Computed values

| Crystal | Symmetry | Method | Crystal density [g/cm3] | Energy relative to the most stable decomposition products [meV/atom] | Cohesive energy [eV per atom] |
|---|---|---|---|---|---|
| Mg4FeH6 | Cmmm | r2SCAN | 2.51 | 67 | 2.51 |